DFT results

r²SCAN+rVV10 gives rock-salt TlBr [Fm-3m] an average vibrational frequency of the thallium atoms of 41 cm-1 and an average vibrational frequency of the bromine atoms of 70 cm-1. r²SCAN predicts that Pr<sub>3</sub>Si<sub>6</sub>N<sub>11</sub> [P4bm] has an average vibrational frequency of the praseodymium atoms of 140 cm-1, an average vibrational frequency of the silicon atoms of 536 cm-1 and an average vibrational frequency of the nitrogen atoms of 603 cm-1. r²SCAN+U gives Ca<sub>2</sub>TaMoO<sub>6</sub> [P2<sub>1</sub>/c] an average vibrational frequency of the calcium atoms of 209 cm-1, an average vibrational frequency of the tantalum atoms of 182 cm-1, an average vibrational frequency of the molybdenum atoms of 236 cm-1 and an average vibrational frequency of the oxygen atoms of 426 cm-1. r²SCAN gives sodalite-type Ca<sub>4</sub>Al<sub>6</sub>O<sub>12</sub>Te an average vibrational frequency of the calcium atoms of 197 cm-1, an average vibrational frequency of the aluminum atoms of 494 cm-1, an average vibrational frequency of the oxygen atoms of 474 cm-1 and an average vibrational frequency of the tellurium atoms of 77 cm-1. r²SCAN+U gives Ca<sub>3</sub>Ge<sub>3</sub>Mo<sub>2</sub>O<sub>12</sub> [Ia-3d] an average vibrational frequency of the calcium atoms of 212 cm-1, an average vibrational frequency of the germanium atoms of 300 cm-1, an average vibrational frequency of the molybdenum atoms of 233 cm-1 and an average vibrational frequency of the oxygen atoms of 459 cm-1. r²SCAN+U gives MgAl<sub>2</sub>VO<sub>6</sub> [P1] an average vibrational frequency of the magnesium atoms of 346 cm-1, an average vibrational frequency of the aluminum atoms of 405 cm-1, an average vibrational frequency of the vanadium atoms of 340 cm-1 and an average vibrational frequency of the oxygen atoms of 497 cm-1. r²SCAN predicts that SrSi<sub>6</sub>N<sub>8</sub> [Imm2] has an average vibrational frequency of the strontium atoms of 88 cm-1, an average vibrational frequency of the silicon atoms of 526 cm-1 and an average vibrational frequency of the nitrogen atoms of 646 cm-1. r²SCAN+U predicts that BaTb<sub>2</sub>NiO<sub>5</sub> [Immm] has an average vibrational frequency of the barium atoms of 93 cm-1, an average vibrational frequency of the terbium atoms of 147 cm-1, an average vibrational frequency of the nickel atoms of 230 cm-1 and an average vibrational frequency of the oxygen atoms of 375 cm-1. r²SCAN gives Ho<sub>2</sub>OSeF<sub>2</sub> [P6<sub>3</sub>/m] an average vibrational frequency of the holmium atoms of 131 cm-1, an average vibrational frequency of the oxygen atoms of 443 cm-1, an average vibrational frequency of the selenium atoms of 152 cm-1 and an average vibrational frequency of the fluorine atoms of 298 cm-1. r²SCAN+U predicts that Ag<sub>2</sub>CuFeO<sub>4</sub> [P2/m] has a centroid of the phonon DOS of 309 cm-1, a Θ<sub>D</sub> from the first moment of the phonon DOS of 593 K, a largest phonon band gap of 0 cm-1, a zero-point energy of 57.5 meV per atom and a c<sub>v</sub> at 298 K of 0.404 J/g·K. r²SCAN+rVV10 gives Cu2HgSnTe3Se [Cm] an average vibrational frequency of the copper atoms of 122 cm-1, an average vibrational frequency of the mercury atoms of 60 cm-1, an average vibrational frequency of the tin atoms of 129 cm-1, an average vibrational frequency of the tellurium atoms of 114 cm-1 and an average vibrational frequency of the selenium atoms of 147 cm-1. r²SCAN gives C40 tantalum disilicide an average vibrational frequency of the tantalum atoms of 159 cm-1 and an average vibrational frequency of the silicon atoms of 312 cm-1. r²SCAN+rVV10 predicts that SnS<sub>2</sub> (stannic sulfide) [R-3m] has an average vibrational frequency of the tin atoms of 140 cm-1 and an average vibrational frequency of the sulfur atoms of 247 cm-1. r²SCAN gives cubic Cu<sub>3</sub>B<sub>7</sub>O<sub>13</sub>Br boracite an average vibrational frequency of the copper atoms of 181 cm-1, an average vibrational frequency of the boron atoms of 849 cm-1, an average vibrational frequency of the oxygen atoms of 617 cm-1 and an average vibrational frequency of the bromine atoms of 92 cm-1. r²SCAN gives La<sub>4</sub>O<sub>4</sub>SeS<sub>2</sub> [Amm2] an average vibrational frequency of the lanthanum atoms of 137 cm-1, an average vibrational frequency of the oxygen atoms of 360 cm-1, an average vibrational frequency of the selenium atoms of 117 cm-1 and an average vibrational frequency of the sulfur atoms of 214 cm-1. r²SCAN predicts that Heusler NdAg2In has an average vibrational frequency of the neodymium atoms of 108 cm-1, an average vibrational frequency of the silver atoms of 79 cm-1 and an average vibrational frequency of the indium atoms of 93 cm-1.